First-principles data

GGA-PBEsol predicts that CrPdAs (#62) has a unit-cell volume (12 atoms) of 177.7 Å³ and a volume per atom of 14.81 Å³.
GGA-PBEsol gives Bi₂RuTiO₆ (#123) a unit-cell volume of 120.2 Å³, a number of atoms in the cell of 10 and a volume per atom of 12.02 Å³.
r²SCAN+rVV10 predicts that BaLuAgTe₃ (#11) has a unit-cell volume (12 atoms) of 387.6 Å³ and a volume per atom of 32.30 Å³.
r²SCAN predicts that CePSe (#12) has a unit-cell volume (Z = 8) of 578.4 Å³.